Computed values

r²SCAN+rVV10 predicts that CsICl2(01-12) grown on Bi2MoO6(120) has a work of separation of 0.349 J/m^2, a shortest film–substrate distance of 2.93 angstrom and a dipole-induced potential shift at the interface of -0.321 eV.
r²SCAN+rVV10 gives RuAl(110) bonded to Zr-terminated ZrB2(0001) a work of separation of 4.66 J/m^2, a work of adhesion (limited to the metal's work of cohesion) of 4.66 J/m^2, a wetting angle θ of 44 ° and a metal–substrate distance of 2.47 angstrom.
r²SCAN+rVV10 gives MgF2(100) grown on cubic SrZrO3(100) a work of separation of 0.99 J/m^2, a shortest film–substrate distance of 2.12 angstrom and a dipole-induced potential shift at the interface of 1.92 eV.
r²SCAN+rVV10 gives Li(110) grown on Pd5B2(201) a work of separation of 2.62 J/m^2, a shortest film–substrate distance of 2.34 angstrom and a contact potential of -1.66 eV.
r²SCAN+rVV10 gives F-43m GaAs(100) on Pnma LaYO3(100) a work of separation of 1.06 J/m^2, a shortest film–substrate distance of 1.87 angstrom and a dipole-induced potential shift at the interface of 1.48 eV.
r²SCAN+rVV10 gives HfW2(110) grown on Ca2Ga2O5(010) (remark: this method failed a lab check: work of separation) a work of separation of 3.37 J/m^2.
r²SCAN+rVV10 predicts that YNiBi(110) grown on PbSe(110) has a work of separation of 1.88 J/m^2 and a shortest film–substrate distance of 2.48 angstrom.
r²SCAN+rVV10 gives Pt3Sn(111) bonded to Sc2Si2O7(111) (remark: this method failed a lab check: a work of adhesion's change between two substrates) a work of separation of 0.82 J/m^2, a work of adhesion (limited to the metal's work of cohesion) of 0.82 J/m^2 and a wetting angle θ of 121 °.
r²SCAN+rVV10 predicts that Cu(111) bonded to TiN(001) has a work of separation of 1.94 J/m^2, a work of adhesion (limited to the metal's work of cohesion) of 1.94 J/m^2, a wetting angle θ of 87 ° and a metal–substrate distance of 2.32 angstrom.
r²SCAN+rVV10 gives C2221 Y3TaO7(110) on I41/amd YVO4(100) a work of separation of 1.47 J/m^2, a shortest film–substrate distance of 2.27 angstrom and a dipole-induced potential shift at the interface of -0.753 eV.
r²SCAN+rVV10 gives BiOBr(001) grown on NaYS2(10-14) a work of separation of 0.445 J/m^2, a shortest film–substrate distance of 2.97 angstrom and a dipole-induced potential shift at the interface of 0.0418 eV.
r²SCAN+rVV10 gives AlTi4N3(0001) grown on MoSi2(110) a work of separation of 4.98 J/m^2, a shortest film–substrate distance of 2.47 angstrom and a contact potential of 0.728 eV.
r²SCAN+rVV10 predicts that Fm-3m ThO2(111) on Fm-3m BaSe(100) has a work of separation of 0.482 J/m^2, a shortest film–substrate distance of 2.73 angstrom and a dipole-induced potential shift at the interface of 0.160 eV.
r²SCAN+rVV10 gives Nb3B4(001) grown on Ti(10-10) a work of separation of 4.61 J/m^2, a shortest film–substrate distance of 2.47 angstrom and a contact potential of 0.209 eV.
r²SCAN+rVV10 gives P42/n Nb3Si(100) on I41/a CaWO4(001) (remark: this method failed a lab check: work of separation) a work of separation of 1.80 J/m^2.
r²SCAN+rVV10 gives ScPt(110) grown on CaGeN2(001) (remark: this method failed a lab check: work of separation) a work of separation of 2.46 J/m^2.
r²SCAN+rVV10 gives Pm-3m KTaO3(110) on Pm-3m BaSnO3(110), fit 2 a work of separation of 3.11 J/m^2, a shortest film–substrate distance of 1.98 angstrom and a dipole-induced potential shift at the interface of 0.335 eV.
r²SCAN+rVV10 predicts that FePd(001) grown on TiC(100) has a work of separation of 3.51 J/m^2, a shortest film–substrate distance of 2.00 angstrom and a contact potential of -0.173 eV.
r²SCAN+rVV10 gives P63/m Si3N4(10-10) on Fm-3m Xe(111) a work of separation of 0.204 J/m^2, a shortest film–substrate distance of 3.66 angstrom and a dipole-induced potential shift at the interface of 0.236 eV.
r²SCAN+rVV10 predicts that cubic La2O3(110) grown on SiGe(110) has a work of separation of 1.89 J/m^2, a shortest film–substrate distance of 1.70 angstrom and a dipole-induced potential shift at the interface of -3.70 eV.
r²SCAN+rVV10 predicts that AlP(110) grown on CuAlSe2(110) has a work of separation of 1.71 J/m^2, a shortest cross-interface distance d_min of 2.22 angstrom and a dipole-induced energy shift at the interface of 0.00 eV.
r²SCAN+rVV10 gives NbB(111) grown on La2O2Se(0001) (remark: this method failed a lab check: work of separation) a work of separation of 1.92 J/m^2.
r²SCAN+rVV10 gives Ru(0001) bonded to TaN-terminated ε-TaN-type TaN(0001) a work of separation of 3.08 J/m^2, a work of adhesion (limited to the metal's work of cohesion) of 3.08 J/m^2, a wetting angle θ of 93 ° and a metal–substrate distance of 2.01 angstrom.
r²SCAN+rVV10 gives AlGaAs2(100) [zincblende (110)] grown on cubic ZrO2(110) a work of separation of 1.19 J/m^2, a shortest film–substrate distance of 1.72 angstrom and a dipole-induced potential shift at the interface of 2.46 eV.